Calculated properties

formula & space group & theory & result \\
\hline
tetragonal NaLuCo$_2$F$_8$ & I422 & PBE+U & unit cell volume (Z = 2) 296.4 Å³; volume per atom 12.35 Å³ \\
monoclinic Bi$_2$WO$_6$ & C2/m & r2SCAN+rVV10 & unit cell volume 491.8 Å³; number of formula units Z 4 \\
tetragonal InP & P4/nmm & PET-MAD-S 1.6 (machine-learned potential) & conventional cell volume (Z = 2) 90.16 Å³ \\
monoclinic Rb$_2$BeCl$_4$ & P2$_1$/m & r2SCAN+rVV10 & cell volume V (14 atoms) 381.5 Å³; volume per atom 27.25 Å³ \\
tetragonal TaNbO$_5$ & P4/nmm & DFT (LDA) & unit cell volume (Z = 2) 190.9 Å³ \\
rhombohedral In$_2$Ga$_4$AlP$_7$ & R3m & DFT-HSE06 & volume of the conventional unit cell (hexagonal axes) 917.8 Å³; number of formula units Z 3; volume per atom 21.85 Å³ \\
orthorhombic Al$_3$NP$_2$ & C222 & DFT-HSE06 & cell volume (24 atoms) 394.5 Å³; volume per atom 16.44 Å³ \\
orthorhombic Al$_5$P$_2$AsSb$_2$ & Imm2 & DFT-HSE06 & conventional cell volume 484.5 Å³; number of formula units Z 2 \\
BaNi2Cd & R-3m & DFT-PBEsol & volume of the conventional unit cell (hexagonal axes) 265.4 Å³; number of formula units Z 3 \\
RbPbSb & Imm2 & r2SCAN+rVV10 & cell volume V 450.2 Å³; number of atoms in the cell 12 \\
hexagonal BaMo$_2$N$_4$ & P6$_3$22 & DFT-r2SCAN & volume of the unit cell 250.5 Å³; number of formula units Z 2 \\
cubic Ba$_4$Al$_6$O$_{12}$S & I$\bar{4}$3m & DFT-r2SCAN & unit cell volume 859.3 Å³; number of atoms in the cell 46 \\
NbNi7 & P-6m2 & DFT (LDA) & unit cell volume (Z = 1) 85.97 Å³ \\
anosovite-type Ta$_3$N$_5$ & - & CHGNet 0.3.0 (machine-learned potential) & cell volume V (Z = 4) 417.4 Å³; volume per atom 13.04 Å³ \\
HfSn2SiO8 & Cmm2 & DFT-PBEsol & unit cell volume (24 atoms) 265.9 Å³ \\
tetragonal Cd$_4$STe$_3$ & I$\bar{4}$2m & HSEsol+SOC & conventional cell volume 501.5 Å³; number of atoms in the cell 16 \\